We ran r2SCAN+rVV10 on amorphous Hf19.1Nb9.4Y3.9O67.6 (remark: a learned potential made the glass) and found that its optical relative permittivity ε_opt is 4.50 and its ε(0) is 21.4.
When the (1 0 0) WMoO6 surface (Amm2) (terminated by a half layer of O, with MoO2 beneath, from the bulk band edges) is calculated with DFT (r2SCAN), the surface electron affinity (EA) is 5.9 eV.
We ran r2SCAN+U on UNp2F11 (Ibam) and found that its μ_U is 1.73 Bohr magnetons and its μ_Np is 2.99 Bohr magnetons.
We ran DFT (r2SCAN) on KPd2F5 (Pnma) and found that its avg. Bader charge (K) is 0.92 e, its avg. Bader charge (Pd) is 1.20 e and its avg. Bader charge (F) is -0.67 e.
When C4H2KN3O (P21/c) is calculated with r2SCAN+rVV10, the K 3p electron count per atom (filled states) is 6.0, the band center ε_3p − E_VBM of occupied K states is -11.95 eV, the C 2p electron count per atom (filled states) is 2.4, the band center ε_2p − E_VBM of occupied C states is -5.52 eV, the O 2p electron count per atom (filled states) is 4.8 and the band center ε_2p − E_VBM of occupied O states is -3.21 eV.
We ran DFT (r2SCAN) on In5P4Sb (Cm) and found that its formation enthalpy is -0.3 eV per atom.
We ran DFT (r2SCAN) on Hf4Cr4Si7 (I4/mmm) and found that its second-order elastic constant C11 is 297 GPa, its second-order elastic constant C12 is 75.3 GPa, its second-order elastic constant C13 is 64.7 GPa, its second-order elastic constant C33 is 286 GPa, its second-order elastic constant C44 is 112 GPa and its second-order elastic constant C66 is 99.7 GPa.
We ran WC on A15 Mo3Al (Pm-3n) and found that its DOS within ~0.2 eV of E_F is 0.460 states/eV per atom.
When Bi2PN (P-1) is calculated with r2SCAN+rVV10, the magnetization M is 0.0 μ_B/atom.
We ran DFT (r2SCAN) on AgGa3P2Se2 (P-4m2) and found that its formation enthalpy is -0.5 eV per atom.
When Na3LiZnFeO6 (C2) is calculated with hybrid DFT (HSE06), the maximum absolute site-projected moment within Fe spheres is 2.73 Bohr magnetons, the maximum absolute site-projected moment within O spheres is 0.28 Bohr magnetons and the maximum absolute site-projected moment within Zn spheres is 0.14 Bohr magnetons.
We ran r2SCAN+rVV10 on the (0 0 1) PbCu2S2 surface (Pnma) and found that its E_surf is 0.5 J/m2.
We ran DFT (r2SCAN) on barium yttrium oxide (Pnma) and found that its specific heat c_v at 298 K is 0.390 J g⁻¹ K⁻¹.
We ran DFT (r2SCAN) on the (110) surface of MnAu (P4/mmm) and found that its WF is 4.6 eV.
We ran r2SCAN+SOC on CaFe4Si6 (I-42m) and found that its m_L(Fe) with spins along the a direction is 0.029 Bohr magnetons and its μ_orb of Fe (spins ∥ c) is 0.018 Bohr magnetons.
When Tl4NpS4 (C2/m) is calculated with hybrid DFT (HSE06), the theoretical energy band gap is 1.6 eV.
We ran DFT (r2SCAN) on TiMnCo2Ir2In2 (P-4m2) and found that its ratio of absorption cross-section to particle volume for a small sphere suspended in water at wavelengths of 400 to 700 nm is 9.0 μm²/μm³ and its ratio of absorption cross-section to particle volume for a small sphere suspended in water at wavelengths of 700 to 1350 nm is 3.7 μm²/μm³.
When MgMnF4 (C2/c) is calculated with r2SCAN+U shifted to the HSE06 gap, the long-wavelength index of refraction is 1.46, the high-frequency dielectric constant ε_∞ is 2.12, the refractive index at 589 nm is 1.46, the zero-frequency electronic birefringence Δn(0) is 0.011, the birefringence value (Δn) at λ = 589 nm is 0.011 and the Abbe number V_d is 91. As measured, MgMnF4 (phase not stated) has a refractive index of 1.452 (at 589 nm, greatest principal value).
When AlMo4Te4Se4 (F-43m) is calculated with DFT (r2SCAN), the μ_Mo is 0.19 Bohr magnetons.
When Pt2NiIn (P4/mmm) is calculated with DFT (r2SCAN), the formation enthalpy is -0.4 eV per atom.
We ran DFT (r2SCAN) on SrMgPdSn2 (I-4m2) and found that its R(450 nm) is 49 %, its R(550 nm) is 44 %, its R(633 nm) is 42 % and its R(650 nm) is 41 %.
We ran DFT (r2SCAN) on Y2NiPd (Pmc21) and found that its second-order elastic constant C11 is 114 GPa, its second-order elastic constant C12 is 86.9 GPa, its second-order elastic constant C13 is 80.5 GPa, its second-order elastic constant C22 is 120 GPa, its second-order elastic constant C23 is 58.4 GPa and its second-order elastic constant C33 is 102 GPa.
We ran DFT (r2SCAN) on Gd4Zr3O12 (P-1) (at 600 K) and found that its a-axis lattice thermal conductivity of a single 100 nm grain is 2.4 W/m-K, its intragrain lattice thermal conductivity along b for a grain size of 100 nm is 2.8 W/m-K and its lattice thermal conductivity along the c axis within a single 100 nm grain is 2.3 W/m-K.
When HoMgIn (P-62m) is calculated with r2SCAN+SOC (remark: The undoped crystal's own electrons and holes change the coefficient by 10 μV/K or more up to 10²⁰ per cm³ at 300 K, up to 10²¹ at 600 K and up to 10²¹ at 900 K, and the second set's often at heavier doping and lower temperature too. Those values, of which some even have their sign reversed, hang on the overlap, and on giving electrons and holes the same relaxation time. r2SCAN can close a real gap. In the DFT code and without spin-orbit coupling, HSE06 gives these bands no gap), the 300 K conductivity-to-relaxation-time ratio (undoped) is 67 ×10¹⁸ per Ω m s, the 600 K conductivity-to-relaxation-time ratio (undoped) is 67 ×10¹⁸ per Ω m s and the 900 K conductivity-to-relaxation-time ratio (undoped) is 69 ×10¹⁸ per Ω m s.
We ran DFT (r2SCAN) on Ca2LaSbO6 (Pc) and found that its energy above the ground-state hull is 0.0 meV/atom, its cohesive energy per atom is 5.69 eV per atom, its density ρ is 5.31 g/cm^3 and its formation enthalpy with spin-orbit coupling is -2.915 eV per atom.
When YZn2Ge (P4/mmm) (+0.8% biaxial strain in the (001) plane) is calculated with DFT-PBEsol, the frequency of the lowest Γ-point optical mode (negative values denote imaginary frequencies) is 63.80 cm⁻¹.
When Eu2TiO5 (Pnma) is calculated with DFT (r2SCAN), the vibrational free energy F_vib at T = 50 K is 61 meV/atom, the vibrational free energy F_vib at T = 100 K is 59 meV/atom, the vibrational free energy F_vib at T = 200 K is 49 meV/atom, the vibrational free energy F_vib at T = 298 K is 31 meV/atom, the vibrational free energy F_vib at T = 600 K is -61 meV/atom and the vibrational free energy F_vib at T = 1000 K is -239 meV/atom.
We ran r2SCAN+D4 on strontium zinc oxide (R-3m) (+1% biaxial strain in the (10-10) plane) and found that its frequency of the lowest Γ-point optical mode (negative values denote imaginary frequencies) is 117.5 cm⁻¹, its ⟨ε_∞⟩ is 3.196 and its mean long-wavelength refractive index is 1.788.
We ran r2SCAN+rVV10 on YPSe2S2 (P-1) and found that its atomic volume is 26 Å3/atom.
We ran hybrid DFT (HSE06) on P on Se's site in CdIn4P4Se (R3m) and found that its transition level ε(0/−) measured from the VBM is 0.06 eV and its transition level ε(0/−) measured down from the CBM is 1.19 eV.
We ran DFT (r2SCAN) on La3Zn2In3 (Cmcm) and found that its resistivity × MFP, worst axis is 63.2 ×10⁻¹⁶ Ω m².
When the (10-14) surface of YZnGe (P63/mmc) is calculated with DFT (r2SCAN), the WF is 4.0 eV.